With PBEsol, we obtain for AgAu3Sn2S4Te2 [P1] a cell volume of 312.0 Å³ and a number of atoms in the cell of 12.

Calculations on C1 Hf3 N3 Nb1 [#38] with MACE-MPA-0 (machine-learned potential) yield a cell volume of 185.8 Å³ and a number of formula units Z of 2.

Calculations on FePd5Pt2 [Pbam] with r2SCAN yield a cell volume (16 atoms) of 236.0 Å³.

Calculations on beta-molybdenum monoboride with PBE yield a cell volume (8 atoms) of 83.32 Å³ and a volume per atom of 10.41 Å³.

With r2SCAN, we obtain for Mg2GeO4 (magnesium orthogermanate) [#74] a cell volume (Z = 4) of 289.0 Å³.

With PET-OMat-S (machine-learned potential), we obtain for MgLi2SiS4 [Pmn21] a cell volume of 327.5 Å³ and a number of atoms in the cell of 16.

Calculations on KTlTiF6 [P3m1] with PBEsol yield a cell volume of 138.7 Å³, a number of atoms in the cell of 9 and a volume per atom of 15.41 Å³.

Calculations on Al4 Nb3 Ti3 W2 [#139] with vdW-DF-C09 yield a cell volume of 390.0 Å³ and a number of atoms in the cell of 24.

With HSE06, we obtain for Co5 Ge1 [#10] a cell volume (Z = 1) of 71.20 Å³.

With PBEsol, we obtain for Au2 Co1 In1 [#47] a cell volume of 63.82 Å³, a number of atoms in the cell of 4 and a volume per atom of 15.96 Å³.

Calculations on Br6 Dy1 Li1 Rb2 [#225] with r2SCAN+rVV10 yield a cell volume (Z = 4) of 1277 Å³ and a volume per atom of 31.92 Å³.

Calculations on MgCdZn2Se4 [I-4m2] with r2SCAN yield a cell volume (16 atoms) of 326.7 Å³ and a volume per atom of 20.42 Å³.

With PBE, we obtain for Co4 Si7 V4 [#139] a cell volume (60 atoms) of 725.4 Å³.

With vdW-DF, we obtain for CaF2-type nickel disilicide a cell volume (12 atoms) of 171.6 Å³.

With PET-OMAD-S (machine-learned potential), we obtain for Nb1 W1 [#65] a cell volume (Z = 2) of 66.02 Å³.

Calculations on Al2 As6 B1 In3 [#156] with optPBE-vdW yield a cell volume (12 atoms) of 302.9 Å³ and a volume per atom of 25.24 Å³.

With r2SCAN+rVV10, we obtain for Tl4SnTe3 [I4/mcm] a cell volume (Z = 4) of 1015 Å³.

Calculations on Li4ZnN2 [R-3m] with PBEsol yield a cell volume (hexagonal axes, Z = 3) of 213.8 Å³.

With LDA, we obtain for Al3 Ga1 P3 Sb1 [#156] a cell volume of 175.6 Å³ and a number of formula units Z of 1.

With PET-OMAD-S (machine-learned potential), we obtain for C3 Hf1 Nb2 [#12] a cell volume of 273.0 Å³ and a number of atoms in the cell of 24.

With r2SCAN, we obtain for Bi2 Cr1 Ti8 [#71] a cell volume (Z = 2) of 399.3 Å³.

Calculations on As1 Fe2 Pd1 [#82] with PBE yield a cell volume (32 atoms) of 442.6 Å³.

With SevenNet-0 (machine-learned potential), we obtain for Fe1 Nd2 O4 [#139] a cell volume of 201.9 Å³ and a number of formula units Z of 2.

With r2SCAN+rVV10, we obtain for tetragonal cesium tin iodide a cell volume (Z = 2) of 459.0 Å³.